Simulation summary

| formula | symmetry | case | theory | computed band gap [eV] |
|---|---|---|---|---|
| Y3S4 | Pm-3m | - | r²SCAN | 0.00 |
| KYTe2 | #166 | at the lattice parameters of KLaTe2 | GW (G0W0 from PBEsol) | 2.67 |